DFT-r2SCAN run on cubic MgTaRh2 (space group #225) finished: lowest zone-center optical phonon frequency (negative if imaginary) = 154.5 cm⁻¹
DFT-HSE06 run on AuTi4N3 (space group P63/mmc) finished: calculated electronic band gap = 0.00 eV